Computed values

r2SCAN + SOC predicts that HfTiFeIr in F-43m has a m_orb(Hf) for M ∥ a of -0.020 μB, a m_orb(Ti) for M ∥ a of -0.041 μB, a m_orb(Fe) for M ∥ a of 0.014 μB and a m_orb(Ir) for M ∥ a of 0.032 μB.
r2SCAN + SOC predicts that Ir₂FeGa in Fm3̄m, no. 225 has a m_orb(Ir) for M ∥ a of 0.051 μB and a m_orb(Fe) for M ∥ a of 0.048 μB.
r2SCAN + SOC gives Hf2Co2Al in Immm a m_orb(Co) for M ∥ a of 0.025 μB.
r2SCAN + SOC gives YRh₂Sn in Fm3̄m, no. 225 a m_orb(Rh) for M ∥ a of 0.025 μB.